| compound | symmetry | system | theory | remark | result |
|---|---|---|---|---|---|
| C8H20NiO4P2S4 | No. 14 | - | HSE06 | - | theoretical band gap Eg 3.53 eV |
| PaCa2Rb3S6 | No. 12 | - | r2SCAN+rVV10 | - | E above hull 0.0 meV atom⁻¹; cohesive energy 4.69 eV per atom; mass per unit volume 3.81 g/cm³; formation energy per atom including spin-orbit coupling -2.007 eV per atom |
| Ga3AuMg3 | No. 12 | - | r2SCAN | - | real part of the dielectric function at 633 nm -4.2; optical dielectric constant (imaginary part, 633 nm) 28 |
| RbSiAsS4 | No. 11 | - | r2SCAN+rVV10 | - | Vzz at the As nucleus -13.8 ×10²¹ V/m²; asymmetry parameter η of the As EFG tensor 0.16; magnitude of the As quadrupole coupling constant 104 MHz; highest pure quadrupole resonance frequency of arsenic 52.1 MHz |
| Ba2Cd2O2TeSe | P3m1 | at 300 K | r2SCAN+rVV10 | - | lattice thermal conductivity along the a axis within a single 100 nm grain 2.3 W m-1 K-1; κL ∥ b (within one 100 nm grain) 2.3 W m-1 K-1; intragrain lattice thermal conductivity along c for a grain size of 100 nm 1.1 W m-1 K-1 |
| phenakite-type Be2GeO4 | - | temperature: 300, mass of: Be, mass: 45.0 | Boltzmann equation in r2SCAN, with Be's mass set to 45 | - | wave-like tunneling fraction of the lattice thermal conductivity at 300 K from the Boltzmann transport equation in r2SCAN with the mass of one element altered 3.01 %; Γ_4ph/Γ_total of heat-carrying phonons at 300 K (r2SCAN, BTE, mass of one element changed) 2.9 %; mean free path Λ50 at which the normalized cumulative κ_lat reaches 0.5 (r²SCAN BTE, one element's mass modified, T = 300 K) 160.5 nm; κL along a at 300 K (BTE, r2SCAN, one element's mass modified) 21.77 W m-1 K-1; phonon thermal conductivity along the b axis at T = 300 K from r²SCAN Boltzmann transport calculations with the mass of one atomic species modified 21.77 W m-1 K-1; lattice thermal conductivity along the c axis at 300 K (BTE, r2SCAN, one element's mass modified) 37.00 W m-1 K-1 |
| C10H10Br2O6 | No. 9 | - | r2SCAN + spin-orbit coupling | - | energy separation of the spin-split valence bands 0.00 meV; spin-splitting energy ΔE (CB) 0.00 meV |
| lanthanum hafnate (La2Hf2O7) | No. 12 | - | DD-r2SCANH | - | theoretical direct band gap 6.914 eV |
| film of rock-salt gadolinium antimonide (100) on monoclinic aluminum niobate (001) | - | - | r2SCAN+rVV10 | - | closest atomic contact across the interface 2.41 Å; interfacial dipole shift 0.45 eV |
| β-Ga2O3(100)/Ni3Ge interface | - | - | r2SCAN with HSE06 band edges | this method failed its lab check | n-type Schottky barrier height 0.62 eV; p-type Schottky barrier height 3.56 eV |
| fcc copper(111) deposited on PbFCl-type barium hydride chloride (001) | - | - | r2SCAN+rVV10 with HSE06 band edges | this method failed a lab check: a barrier's change between two metals on one substrate | n-type Schottky barrier height 2.02 eV; p-type Schottky barrier height 2.42 eV |
| C6H8B2Te4 | No. 2 | - | r2SCAN+D3(BJ) | - | V/N 16.5 A^3/atom |